Simulation summary

Q: What does DFT (r2SCAN) give for Sc2Zr3Ge4 in P21/c, monoclinic?
A: The ΔE_f is -0.90 eV atom⁻¹.

Task: estimate the HSE06 with spin–orbit coupling result for holes in BaZnB2O5 in C2.
Answer: thermoelectric power (TEP) at room temperature with doping of 1e+18 per cubic centimetre 730 μV/K, thermoelectric power (TEP) at room temperature with doping of 1e+19 per cubic centimetre 532 μV/K, thermoelectric power (TEP) at room temperature with doping of 1e+20 per cubic centimetre 334 μV/K and thermoelectric power (TEP) at room temperature with doping of 1e+21 per cubic centimetre 146 μV/K

Q: What does r2SCAN+rVV10 give for Sn(SCN)2 in P-1, triclinic?
A: The elastic tensor component C45 is 1.3 GPa, the elastic tensor component C46 is 1.0 GPa and the elastic tensor component C56 is 1.3 GPa.

Q: What does DFT (r2SCAN) give for a neutral vacancy on the Al sublattice in Hf6Rh7Al16 in Fm-3m, cubic (32f position, fractional coordinates 0.34, 0.34, 0.34, aluminum-rich environment)?
A: The defect formation enthalpy ΔH_f is 2.51 eV.

Task: estimate the r2SCAN with HSE06 band edges result for As-site P in zincblende GaAs in F-43m, cubic (at the chemical potential limit most favorable to the defect).
Answer: formation energy in the 0 charge state with the Fermi level at the valence band maximum 0.05 eV

Q: What does r2SCAN+rVV10 with HSE06 band edges give for Ba on Y's site in BaYCuTe3 in Cmcm?
A: The ε(-/0) − E_v is 0.02 eV and the E_c − ε(-/0) is 1.14 eV.

Q: What does DFT (r2SCAN) give for Ca2Au6Si3 in P-62m, hexagonal?
A: The spectral width of the hyperbolic regime is 0.00 eV and the ⟨ε_2^inter⟩ (800–2500 nm) is 35.

Q: What does TASK give for bismuthinite (Bi2S3) in Pnma, orthorhombic (sheared by +2.4% between the [010] and [100] axes)?
A: The calculated direct band gap is 2.389 eV.
Experiment gives Bi2S3 (Pnma) a smallest direct gap of 1.7 eV (electrodeposited film).

Q: What does DFT (r2SCAN) give for Bi in place of Si at the interface of NiSi(212) on Si(001) (1.69×10¹⁴ per cm²) (remark: a lone dopant may differ; an idealized interface; this method failed its lab check)?
A: The n-SBH shift relative to the undoped interface is -0.18 eV.

Task: estimate the r2SCAN+U result for RbBaPuO4 in I4mm, tetragonal.
Answer: 4p orbital population per Rb atom (occupied states) 5.9, Rb 4p-band center vs. VBM (occupied states) -9.87 eV, 5p orbital population per Ba atom (occupied states) 5.9, Ba 5p-band center vs. VBM (occupied states) -11.66 eV, 6d orbital population per Pu atom (occupied states) 1.7 and Pu 6d-band center vs. VBM (occupied states) -3.15 eV

Task: estimate the DFT (r2SCAN) result for He at an interstitial site in SrCaZr10Bi2N5 in Imm2, orthorhombic.
Answer: binding energy of an extra helium atom to the host lattice -0.73 eV, relaxation volume of one He interstitial 5.8 Å^3 and Δμ_tot of the cell upon incorporation of a single He atom 0.00 Bohr magnetons

Q: What does DFT (r2SCAN) give for Ag2CdSiO4 in I-4, tetragonal?
A: The ΔE_f is -1.46 eV atom⁻¹.

Q: What does DFT (r2SCAN) give for Ta3Mo2Pd in P4/mmm, tetragonal?
A: The intraband plasma frequency is 4.59 eV, the Fermi velocity v_F (rms) is 4.42 ×10⁵ m/s, the ρ_0λ product is 11.5 ×10⁻¹⁶ Ω m², the ω_p,min is 4.41 eV, the maximum plasma energy ħω_p is 4.92 eV and the resistivity scaling figure of merit ρλ for the best axis is 11.2 ×10⁻¹⁶ Ω m².

Q: What does HSE06 with spin–orbit coupling give for holes in CsAuSe3 in C2/c, monoclinic?
A: The peak τ-scaled power factor σS²/τ at room temperature is 8.0 ×10¹⁰ W/(m K² s), the peak τ-scaled power factor σS²/τ at 600 K is 22 ×10¹⁰ W/(m K² s) and the peak τ-scaled power factor σS²/τ at 900 K is 32 ×10¹⁰ W/(m K² s).

Task: estimate the HSE06 with spin–orbit coupling result for holes in Ba2Bi2O5 in P4/mmm, tetragonal.
Answer: thermoelectric power (TEP) at 900 K with doping of 1e+18 per cubic centimetre -38 μV/K, thermoelectric power (TEP) at 900 K with doping of 1e+19 per cubic centimetre -35 μV/K and thermoelectric power (TEP) at 900 K with doping of 1e+20 per cubic centimetre 3 μV/K

Task: estimate the r2SCAN+rVV10 with HSE06 band edges result for Pmc21 AlInN2(110) [wurtzite (10-10)] on P-3m1 SrZn2As2(10-11).
Answer: valence band offset (AlInN2 relative to SrZn2As2) -1.88 eV and conduction band offset (AlInN2 relative to SrZn2As2) -0.45 eV

Q: What does r2SCAN+rVV10 with HSE06 band edges give for As-site O in CuGa3As2Te2 in P-4m2, tetragonal (at the chemical potential limit most favorable to the defect)?
A: The formation energy in the +1 charge state with the Fermi level at the valence band maximum is 2.19 eV and the formation energy in the -1 charge state with the Fermi level at the valence band maximum is 2.71 eV.

Task: estimate the r2SCAN with HSE06 band edges result for interstitial Bi in Bi25GaO39 in P1 (in the growth that favours it most) (remark: further charges may be stable).
Answer: defect formation energy with E_F halfway between the VBM and CBM 1.44 eV

Q: What does DFT (r2SCAN) give for NbSi4C5 in P3m1?
A: The volume per atom is 11.1 Å^3/atom.

Q: What does DFT (r2SCAN) give for the (001) surface plane of α-Mg2C3 (9.3 Å thick)?
A: The VBM depth below vacuum is 3.70 eV.

Q: What does DFT (PBEsol) give for the (010) surface of Y4Co4Ga in C2/m (4.0 Å film)?
A: The average nearest-neighbour interatomic distance is 2.423 Å, the separation of the film's two opposite outermost atomic planes is 2.642 Å and the shortest interatomic distance is 2.214 Å.

Task: estimate the r2SCAN+rVV10 result for RbAgS in P63/mmc, hexagonal.
Answer: ΔE_f -0.78 eV atom⁻¹

Q: What does r2SCAN+U shifted to the HSE06 gap give for Sr2VMoO6 in Fmm2, orthorhombic?
A: The n_∞ is 2.85, the ε_∞ is 8.14, the optical constant n at 589 nm is 3.02, the long-wavelength Δn is 0.282, the birefringence at 589 nm is 0.556 and the direct-transition absorption onset at α = 1 × 10⁴ cm⁻¹ is 1.45 eV.

Q: What does DFT (r2SCAN) give for MgNi2-type TaCo2?
A: The tantalum 5d density of states at the Fermi energy per eV per tantalum atom is 1.49 and the cobalt 3d density of states at the Fermi energy per eV per cobalt atom is 0.96.